First-principles data

With DFT (PBEsol), we obtain for tetragonal intermetallic La₂YMg₂ (I4/mmm, #139) a unit cell volume (Z = 2) of 293.7 Å³ and a volume per atom of 29.37 Å³.
With PET-MAD-S 1.6 (machine-learned potential), we obtain for Ni4Bi3Sb (P-6m2) a unit cell volume (8 atoms) of 150.2 Å³ and a volume per atom of 18.77 Å³.
Calculations on monoclinic CsHgSbSe₃ (P2₁/c, #14) with r²SCAN+rVV10 yield a unit cell volume (24 atoms) of 783.4 Å³.
Calculations on monoclinic lithium iron oxide (Li₉Fe₅O₁₄) (C2/m, #12) with r²SCAN+U yield a unit cell volume of 485.0 Å³ and a number of atoms in the cell of 56.
With r2SCAN meta-GGA, we obtain for hexagonal titanium tin carbide (Ti₆SnC₃) (P6₃/mmc, #194) a unit cell volume (Z = 2) of 277.4 Å³ and a volume per atom of 13.87 Å³.
With MACE-MPA-0 (machine-learned potential), we obtain for rhombohedral scandium platinum gallium antimonide (Sc₂Pt₈GaSb) (R3m, #160) a unit cell volume (hexagonal axes, Z = 3) of 644.8 Å³.
With optB88-vdW, we obtain for rock-salt iron monoxide a unit cell volume (8 atoms) of 77.20 Å³ and a volume per atom of 9.650 Å³.
With DFT (PBE), we obtain for monoclinic InB₅As₆ (Pm, #6) a unit cell volume of 195.3 Å³, a number of formula units Z of 1 and a volume per atom of 16.28 Å³.